Computed values

- Cr4OF11 [P1, triclinic]: r²SCAN+U switching barrier upper bound 58.2 meV/atom
- TeS2 (tellurium disulfide) [C2, monoclinic]: r²SCAN+rVV10 switching barrier upper bound 27.2 meV/atom, polar well depth upper bound 27.2 meV/atom, ideal switching field upper bound 4.0 MV/cm, non-polar reference's energy above the crystal 27.2 meV/atom